Within r2SCAN meta-GGA, BaCaTi₂O₆ in Amm2, No. 38 (at 300 K) is found to have a κ_ph ∥ a of 6.4 W/m·K, a b-direction phonon thermal conductivity k_ph of 5.0 W/m·K and a lattice thermal conductivity along the c axis of 4.2 W/m·K.
Cu₂AuF₈ in P1̄, No. 2 (at 300 K) was studied in r²SCAN+rVV10, where its phonon thermal conductivity equals 2.9 W/m·K, its phonon thermal conductivity of the isotopically pure crystal equals 2.9 W/m·K, its lattice thermal conductivity at a grain size of 100 nm equals 2.3 W/m·K, its lattice thermal diffusivity α_L equals 1.1 mm²/s, its C_V/V equals 2.72 MJ/(m³ K) and its C_v-weighted anharmonic phonon linewidth as % of frequency equals 3.8.
CrSe2 in P63/mmc (at 600 K) was studied in r²SCAN+rVV10, where its κ_ph ∥ a equals 20 W/m·K, its b-direction phonon thermal conductivity k_ph equals 20 W/m·K and its lattice thermal conductivity along the c axis equals 1.5 W/m·K.
CuAuF₆ in P2₁/c, No. 14 (at 300 K) was studied in r2SCAN meta-GGA, where its phonon thermal conductivity equals 4.8 W/m·K, its phonon thermal conductivity of the isotopically pure crystal equals 4.8 W/m·K, its lattice thermal conductivity at a grain size of 100 nm equals 4.0 W/m·K, its lattice thermal diffusivity α_L equals 1.8 mm²/s, its C_V/V equals 2.66 MJ/(m³ K) and its C_v-weighted anharmonic phonon linewidth as % of frequency equals 3.5.